First-principles data

When Cr2C in P-31m is calculated with r2SCAN meta-GGA, the abs. cross section per particle volume (small sphere in water, 400–700 nm) is 11 μm²/μm³ and the abs. cross section per particle volume (small sphere in water, 700–1350 nm) is 3.1 μm²/μm³. We ran r2SCAN meta-GGA on cubic Cs2NaTlF6 in Fm-3m, no. 225 and found that its √⟨u²⟩ per Cartesian component for Cs at 0 K is 0.045 Å, its √⟨u²⟩ per Cartesian component for Na at 0 K is 0.064 Å, its √⟨u²⟩ per Cartesian component for Tl at 0 K is 0.033 Å and its √⟨u²⟩ per Cartesian component for F at 0 K is 0.074 Å. When Rb2CaSn2S4 in C2/m is calculated with r2SCAN+rVV10, the convex hull distance ΔE_hull is 33 meV per atom, the atomization energy per atom is 3.84 eV atom⁻¹, the calculated density is 3.72 g/cm3 and the E_form (SOC) is -1.267 eV atom⁻¹. We ran r2SCAN meta-GGA on Ni5Pd3 in P4/mmm and found that its minimum Ni–Ni interatomic distance is 2.43 Å, its Ni–Pd nearest-neighbor distance is 2.60 Å and its minimum Pd–Pd interatomic distance is 2.63 Å.